First-principles data

- Ti2ReS3Se3 (Cm): r²SCAN+rVV10 unit cell volume (Z = 2) 359.8 Å³, volume per atom 19.99 Å³
- PdCo3GeSi3 (R3): r²SCAN unit cell volume (hexagonal axes) 282.2 Å³, number of atoms in the cell 24
- HgF2 (Fm-3m): PET-OMAD-S (machine-learned potential) unit cell volume 169.5 Å³, number of formula units Z 4
- orthorhombic SiS2: PBE+D3(BJ) unit cell volume 284.5 Å³, number of atoms in the cell 12
- Na3CaYS4 (P-43m): PET-OMAD-S (machine-learned potential) unit cell volume 239.9 Å³, number of atoms in the cell 9
- TaNb2AsO10 (P-4): GGA-PBEsol unit cell volume 184.7 Å³, number of atoms in the cell 14
- W2O5 (Cm): r²SCAN+U unit cell volume (42 atoms) 845.9 Å³
- Zn3TeSe2O4 (P21): r²SCAN+rVV10 unit cell volume 320.6 Å³, number of formula units Z 2
- C12H10CoN8 (P-1): r²SCAN+rVV10 unit cell volume (Z = 2) 618.1 Å³
- vacancy-ordered double perovskite Cs2PbCl6: PBEsol+D3(BJ) unit cell volume 1041 Å³, number of formula units Z 4, volume per atom 28.92 Å³
- Au2HgSiSSe3 (Cm): r²SCAN unit cell volume 406.0 Å³, number of formula units Z 2
- cubic Laves phase LaAl2: AM05 unit cell volume 521.3 Å³, number of atoms in the cell 24
- Hf2SnSe4Te2 (C2/m): optPBE-vdW unit cell volume 529.8 Å³, number of formula units Z 2
- MgCu2 (Fd-3m): r²SCAN unit cell volume 337.0 Å³, number of formula units Z 8
- Ti5In6 (Immm): r²SCAN+D3(BJ) unit cell volume 428.8 Å³, number of atoms in the cell 22
- gray tin (Sn): optB88-vdW unit cell volume (8 atoms) 300.9 Å³
- Pd(AsF6)2 (P-1): r²SCAN+rVV10 unit cell volume 183.8 Å³, number of atoms in the cell 15
- Al2Sc4InGaN8 (Cmmm): SevenNet-0 (machine-learned potential) unit cell volume 347.6 Å³, number of formula units Z 2
- LiMgAgSn (F-43m): GGA-PBEsol unit cell volume 292.9 Å³, number of atoms in the cell 16
- Si2GeAl (Cm): HSE unit cell volume 135.5 Å³, number of atoms in the cell 8
- SrAl2Si2 (P-3m1): PET-OMAD-S (machine-learned potential) unit cell volume (Z = 1) 110.7 Å³, volume per atom 22.13 Å³
- Cd3HgS4 (Cm): Stillinger-Weber (force field) unit cell volume 398.6 Å³, number of atoms in the cell 16, volume per atom 24.91 Å³
- LiNO3 (R-3c): GGA-PBE unit cell volume (hexagonal axes, Z = 6) 304.8 Å³, volume per atom 10.16 Å³
- Cd2Hg3Te5 (R3m): MS-B86bl unit cell volume (hexagonal axes) 1064 Å³, number of formula units Z 3, volume per atom 35.45 Å³
- HfZr5O6 (P-62m): HSE unit cell volume (12 atoms) 152.0 Å³, volume per atom 12.67 Å³
- CeAuGe (P6_3mc): r²SCAN unit cell volume 139.2 Å³, number of atoms in the cell 6
- NdPt (Cmcm): r²SCAN unit cell volume 190.9 Å³, number of atoms in the cell 8
- Co2PtAl3 (P4/mmm): MACE-MPA-0 (machine-learned potential) (remark: doubtful: it relaxed to a cell whose proportions differ from the given one's by over 8%) unit cell volume (Z = 1) 75.34 Å³, volume per atom 12.56 Å³
- CsNbF6 (R-3): PBE0 unit cell volume (hexagonal axes) 485.3 Å³, number of formula units Z 3, volume per atom 20.22 Å³
- LiMnN (Pmn2_1): LDA unit cell volume (Z = 2) 54.30 Å³, volume per atom 9.050 Å³
- Ba2SnO4 (Pbam): rigid-ion Morse (force field) (remark: doubtful: it relaxed to a cell whose proportions differ from the given one's by over 8%) unit cell volume 236.9 Å³, number of atoms in the cell 14
- TaTi2Si3C6 (P3m1): PET-MAD-S 1.6 (machine-learned potential) unit cell volume 142.2 Å³, number of formula units Z 1, volume per atom 11.85 Å³